{"compound": "Tl2ZnCl2", "space_group": "No. 139", "method": "r2SCAN meta-GGA", "unit cell volume (10 atoms) [Å³]": 365.6, "volume per atom [Å³]": 36.56}